Computed values

- alpha-titanium: PBEsol volume of the unit cell 33.44 Å³, number of atoms in the cell 2
- C14H14NiO16 (P-1): rVV10 volume of the conventional unit cell 417.7 Å³, number of formula units Z 1, volume per atom 9.283 Å³